Computed values

Q: What does r2SCAN+D3(BJ) give for monoclinic KLu2NbO6 [C2/m]?
A: The mean electronic relative permittivity is 3.926 and the long-wavelength refractive index (mean over directions) is 1.981.

Q: What does r2SCAN give for orthorhombic ordered CsNa0.5Li0.5Te0.75Se0.25 [Fmm2]?
A: The mean electronic relative permittivity is 4.018 and the long-wavelength refractive index (mean over directions) is 2.004.

Task: estimate the r2SCAN result for orthorhombic ordered CsNa0.5Li0.5Te0.25Se0.75 [Fmm2].
Answer: mean electronic relative permittivity 3.921 and long-wavelength refractive index (mean over directions) 1.980

Q: What does PBEsol give for Cd4SnSiO8 [I-4] (on the lattice of Zn4SnSiO8) (remark: doubtful)?
A: The mean electronic relative permittivity is 4.591 and the long-wavelength refractive index (mean over directions) is 2.143.

Task: estimate the PBEsol result for rhombohedral ordered Mg0.4Zn0.6S0.2Te0.8 [R3m] (+1.5% biaxial strain in the (11-20) plane) (remark: doubtful).
Answer: mean electronic relative permittivity 7.350 and long-wavelength refractive index (mean over directions) 2.711

Task: estimate the PBEsol result for cubic LiTiIrSi [F-43m] (remark: doubtful).
Answer: mean electronic relative permittivity 18.33 and long-wavelength refractive index (mean over directions) 4.281

Task: estimate the PBEsol result for Sr5Se3STe [Cm].
Answer: mean electronic relative permittivity 5.479 and long-wavelength refractive index (mean over directions) 2.341

Task: estimate the PBEsol result for cubic ordered Na2Se0.75S0.25 [Pm-3m].
Answer: mean electronic relative permittivity 3.868, mean lattice thermal conductivity at 300 K 3.267 W/(m K), mean lattice thermal conductivity at 300 K with a single isotope of each element 3.292 W/(m K), long-wavelength refractive index (mean over directions) 1.967 and birefringence (extraordinary less ordinary index) 0.000

Q: What does PBEsol give for trigonal Ba2BO3Cl [P-3m1]?
A: The mean electronic relative permittivity is 3.214, the long-wavelength refractive index (mean over directions) is 1.793 and the birefringence (extraordinary less ordinary index) is -0.063.

Task: estimate the r2SCAN result for K4InBr5 [I4/m].
Answer: mean electronic relative permittivity 2.967, long-wavelength refractive index (mean over directions) 1.722 and birefringence (extraordinary less ordinary index) 0.073

Task: estimate the r2SCAN result for monoclinic K2AsBr5 [C2] (on the lattice of K2SbBr5).
Answer: mean electronic relative permittivity 2.794 and long-wavelength refractive index (mean over directions) 1.671

Task: estimate the PBEsol result for ilmenite CdSnO3 [R-3] (+2.4% biaxial strain in the (10-10) plane, other dimensions held) (remark: doubtful).
Answer: mean electronic relative permittivity 5.235 and long-wavelength refractive index (mean over directions) 2.288

Q: What does PBEsol give for monoclinic ordered BaScAgSe0.5S2.5 [Cm] (remark: doubtful)?
A: The mean electronic relative permittivity is 8.278 and the long-wavelength refractive index (mean over directions) is 2.877.

Q: What does PBEsol give for triclinic Ca2As3PN8 [P1]?
A: The mean electronic relative permittivity is 5.007 and the long-wavelength refractive index (mean over directions) is 2.238.

Q: What does PBEsol give for monoclinic CsISO2 [Cm]?
A: The mean electronic relative permittivity is 3.857 and the long-wavelength refractive index (mean over directions) is 1.964.

Q: What does PBEsol give for enargite-type Cu3PS4 (-1.5% biaxial strain in the (010) plane, other dimensions held) (remark: doubtful)?
A: The mean electronic relative permittivity is 10.19 and the long-wavelength refractive index (mean over directions) is 3.192.